Simulation summary

* Cd4S3O [P-43m]: PET-OMat-S (machine-learned potential) cell volume V 188.6 Å³, number of formula units Z 1, volume per atom 23.57 Å³
* In4Sb3P [No. 215]: MACE-MPA-0 (machine-learned potential) cell volume V 268.3 Å³, number of formula units Z 1
* Sr5Bi2O2 [No. 123]: r²SCAN+rVV10 cell volume V (Z = 1) 256.7 Å³, volume per atom 28.52 Å³
* MgHg12 [No. 204]: DFT-r2SCAN cell volume V 647.7 Å³, number of atoms in the cell 26
* RbLiF2 [No. 15]: SevenNet-l3i5 (machine-learned potential) cell volume V 533.7 Å³, number of formula units Z 8
* potassium carbonate [No. 11]: DFT-r2SCAN cell volume V 194.7 Å³, number of atoms in the cell 12
* Zr2SiGeTeSe [No. 25]: DFT-PBEsol cell volume V (6 atoms) 118.5 Å³
* C13H7Cl2N2O2 [P-1]: r²SCAN+rVV10 cell volume V 590.2 Å³, number of formula units Z 2